{"formula": "MgCu2-type BaRh₂", "xc": "DFT-r2SCAN", "unit-cell volume (Z = 8) [Å³]": 485.4, "volume per atom [Å³]": 20.23}
{"formula": "cubic ZrZnCu₄ intermetallic", "sg": "F4̄3m, no. 216", "xc": "DFT-HSE06", "unit-cell volume [Å³]": 334.2, "number of atoms in the cell": 24}